## andradite garnet Ca3Fe2Si3O12
PBE+U results
remark: in its own antiferromagnetic order
magnetic moment: 0.00 μB/formula unit

## TlGeI2Cl (No. 8)
r2SCAN+rVV10 results
magnetic moment: 0.00 μB/formula unit

## CaBe2Ge2 (I4/mmm)
DFT (r2SCAN) results
magnetic moment: 0.00 μB/formula unit

## V3CN (No. 1)
DFT (r2SCAN) results
magnetic moment: 0.00 μB/formula unit

## Co2Ni2Ga (No. 166)
DFT (r2SCAN) results
magnetic moment: 0.00 μB/formula unit

## VPt2S5Se (No. 156)
LAK results
remark: another spin order may be lower
magnetic moment: 1.01 μB/formula unit

## Ti5Ni7 (No. 164)
DFT (r2SCAN) results
magnetic moment: 0.00 μB/formula unit

## FePb2TaO6 (No. 25)
DFT (PBE) results
remark: another spin order may be lower
magnetic moment: 4.35 μB/formula unit

## Ca2CoAu3 (No. 12)
DFT (PBEsol) results
magnetic moment: 0.00 μB/formula unit

## T′-Nd2CuO4
HSEsol results
remark: in its own antiferromagnetic order; 4f moments left out
magnetic moment: 0.00 μB/formula unit

## FePd6Pb2 (No. 139)
DFT (r2SCAN) results
remark: the magnetic order is undecided
magnetic moment: 3.88 μB/formula unit

## LiErTe2 (No. 156)
r2SCAN+rVV10 results
remark: 4f moments left out
magnetic moment: 0.00 μB/formula unit

## NaAu4Cd2 (No. 139)
DFT (r2SCAN) results
magnetic moment: 0.00 μB/formula unit

## CaTaB4 (No. 191)
DFT (r2SCAN) results
magnetic moment: 0.00 μB/formula unit

## AlSBr (Pca21)
r2SCAN+rVV10 results
magnetic moment: 0.00 μB/formula unit

## Sr2FeTaO6 (Fm-3m)
WC results
remark: not the ground state
magnetic moment: 4.83 μB/formula unit

## La2GeI2 (No. 166)
r2SCAN+rVV10 results
magnetic moment: 0.00 μB/formula unit

## HoCoSi2 (Cmcm)
DFT (r2SCAN) results
remark: 4f moments left out
magnetic moment: 0.00 μB/formula unit

## BaCo2NbN3 (No. 11)
DFT (r2SCAN) results
remark: the magnetic order is undecided
magnetic moment: 3.78 μB/formula unit

## RbFe(CO3)2 (No. 148)
DFT (r2SCAN) results
magnetic moment: 0.00 μB/formula unit

## DyCuS2 (R-3m)
DFT (r2SCAN) results
remark: 4f moments left out
magnetic moment: 0.00 μB/formula unit

## Bi2MnSnS6 (No. 4)
r2SCAN+rVV10 results
magnetic moment: 0.00 μB/formula unit

## Y2NiMnO6 (No. 14)
r2SCAN+U results
magnetic moment: 5.0 μB/formula unit

## KTiOSe (No. 25)
DFT (r2SCAN) results
remark: another spin order may be lower
magnetic moment: 1.00 μB/formula unit

## Ti2Nb2CoRu3 (No. 69)
WC results
remark: another spin order may be lower
magnetic moment: 1.93 μB/formula unit

## CeCrS3 (No. 62)
DFT (r2SCAN) results
magnetic moment: 3.92 μB/formula unit

## HfMnGe (P-62m)
DFT (r2SCAN) results
magnetic moment: 2.81 μB/formula unit

## MoNiSi (No. 216)
revPBE results
remark: another spin order may be lower
magnetic moment: 1.70 μB/formula unit

## YCo4B (No. 191)
DFT (PBE) results
magnetic moment: 3.65 μB/formula unit

## Mo3InO9 (No. 183)
MVS results
remark: another spin order may be lower
magnetic moment: 1.00 μB/formula unit

## RuIrF6 (No. 148)
DFT (r2SCAN) results
magnetic moment: 1.00 μB/formula unit

## Ca2BiCl (No. 166)
r2SCANh results
magnetic moment: 0.00 μB/formula unit